Simulation summary

Calculations on PaMn2Al2 (No. 139) with r2SCAN yield a conventional cell volume (Z = 2) of 186.1 Å³. With r2SCAN, we obtain for Ni2WSn (Fm-3m) a conventional cell volume (16 atoms) of 223.5 Å³ and a volume per atom of 13.97 Å³. With r2SCAN, we obtain for Sr3Au2O6 (No. 1) a conventional cell volume (Z = 1) of 183.3 Å³. With PBEsol, we obtain for CsBaH3 (No. 221) a conventional cell volume of 134.5 Å³ and a number of formula units Z of 1. With HSE06, we obtain for BaZr(BO3)2 (No. 148) a conventional cell volume (hexagonal axes, Z = 3) of 396.0 Å³ and a volume per atom of 13.20 Å³. Calculations on Sc4Ga2Al5 (No. 10) with r2SCAN yield a conventional cell volume (Z = 1) of 204.1 Å³. Calculations on Ga4As3N (No. 215) with PBEsol yield a conventional cell volume (Z = 1) of 154.9 Å³. With HSE06, we obtain for Ga2Al8P4SbAs5 (C2) a conventional cell volume of 893.1 Å³ and a number of atoms in the cell of 40. Calculations on Ni3Sn-type LaAl3 (P63/mmc) with r²SCAN+D4 yield a conventional cell volume (Z = 2) of 177.4 Å³ and a volume per atom of 22.17 Å³. With PBEsol+D3, we obtain for Ba2MgS2I2 (I4/mmm) a conventional cell volume (Z = 2) of 420.5 Å³. Calculations on LiYOTe (No. 129) with r2SCAN yield a conventional cell volume of 155.4 Å³ and a number of formula units Z of 2. Calculations on In3GaTe2Se2 (No. 156) with r²SCAN+D3(BJ) yield a conventional cell volume of 251.3 Å³, a number of atoms in the cell of 8 and a volume per atom of 31.42 Å³. Calculations on TiRhCuAl (F-43m) with r2SCAN yield a conventional cell volume of 221.1 Å³, a number of atoms in the cell of 16 and a volume per atom of 13.82 Å³. Calculations on HfPt8 (No. 139) with PET-OMat-S (machine-learned potential) yield a conventional cell volume (18 atoms) of 286.9 Å³. Calculations on Nb2NiAl3 (No. 194) with r2SCAN yield a conventional cell volume of 177.4 Å³ and a number of formula units Z of 2. With r2SCAN, we obtain for TiNi5Ge (No. 139) a conventional cell volume (Z = 20) of 1600 Å³. With PBEsol, we obtain for CuSiNS (No. 186) a conventional cell volume of 150.3 Å³ and a number of formula units Z of 2. Calculations on HfMoSn2S8 (No. 12) with r2SCAN yield a conventional cell volume (24 atoms) of 552.8 Å³. With SCAN, we obtain for Sn2BiSbSe5 (No. 8) a conventional cell volume of 524.1 Å³ and a number of formula units Z of 2. Calculations on TaVPt6 (Cmmm) with PET-OMat-S (machine-learned potential) yield a conventional cell volume of 247.2 Å³ and a number of formula units Z of 2. Calculations on UGeO4 (No. 141) with r²SCAN+U yield a conventional cell volume (24 atoms) of 328.6 Å³ and a volume per atom of 13.69 Å³. Calculations on NiGe (F-43m) with MACE-MPA-0 (machine-learned potential) yield a conventional cell volume of 154.6 Å³ and a number of atoms in the cell of 8. Calculations on BaTiFeAs2 (P42/mmc) with r2SCAN yield a conventional cell volume of 223.7 Å³, a number of atoms in the cell of 10 and a volume per atom of 22.37 Å³. With r2SCAN, we obtain for CoNi9 (No. 4) a conventional cell volume (Z = 4) of 424.8 Å³ and a volume per atom of 10.62 Å³. Calculations on SrSn2Te3 (No. 12) with PET-OMAD-S (machine-learned potential) yield a conventional cell volume (Z = 2) of 397.3 Å³. With MACE-MPA-0 (machine-learned potential), we obtain for stannite Cu2HgSnSe4 (I-42m) a conventional cell volume (16 atoms) of 408.7 Å³ and a volume per atom of 25.55 Å³. Calculations on CaMg2S3 (Immm) with r2SCAN yield a conventional cell volume (12 atoms) of 233.9 Å³. Calculations on NbSiO4 (I41md) with MACE-MPA-0 (machine-learned potential) yield a conventional cell volume (Z = 4) of 244.7 Å³. With r2SCAN, we obtain for LiLaRhSi2 (F222) a conventional cell volume (Z = 4) of 357.1 Å³. With PBEsol, we obtain for Np2Rh2In (No. 127) a conventional cell volume of 198.7 Å³ and a number of formula units Z of 2. Calculations on Pt2Ag3Au3 (No. 47) with r2SCAN yield a conventional cell volume of 134.6 Å³ and a number of formula units Z of 1. Calculations on Nb6SbTe (No. 200) with r2SCAN yield a conventional cell volume of 146.6 Å³, a number of formula units Z of 1 and a volume per atom of 18.32 Å³.